Calculated properties

compound & symmetry & system & functional & remark & result \\
\hline
rhombohedral NiTe$_{6}$O$_{13}$ & No. 148 & - & r²SCAN+U & - & theoretical least direct gap 3.47 eV; theoretical band gap with spin-orbit coupling 3.36 eV \\
orthorhombic Y$_{2}$WO$_{6}$ & No. 19 & V$_{O}$, site 4a at 0.08 0.84 0.03 & HSE & further charges may be stable & transition level above valence band (+2/0) 3.98 eV; transition level below conduction band (+2/0) 1.01 eV \\